First-principles data

Formula	Symmetry	Theory	Remark	Result
orthorhombic CaYFeH5	No. 44	r²SCAN	-	volume of the unit cell 165.0 Å³; number of atoms in the cell 16
orthorhombic V6Cu3Ag	No. 38	SevenNet-0 (machine-learned potential)	doubtful: it relaxed to a cell whose proportions differ from the given one's by over 8%	cell volume (20 atoms) 271.3 Å³; volume per atom 13.56 Å³
rhombohedral AgF2H	No. 166	PET-OMat-S+D3(BJ) (machine-learned potential)	-	unit cell volume (hexagonal axes, Z = 3) 173.0 Å³
monoclinic Zr4O11H6	No. 5	r²SCAN	-	cell volume V (126 atoms) 1247 Å³
monoclinic Sc6As5S	No. 12	r²SCAN	-	unit-cell volume (24 atoms) 481.4 Å³
TlSbF6	Fm-3m	r²SCAN	-	unit cell volume (Z = 4) 818.2 Å³
rhombohedral TiAlO3	No. 160	HSE	-	unit cell volume (hexagonal axes) 155.6 Å³; number of atoms in the cell 15
orthorhombic Ni5ZnGe2	No. 25	r²SCAN	-	conventional cell volume (8 atoms) 91.44 Å³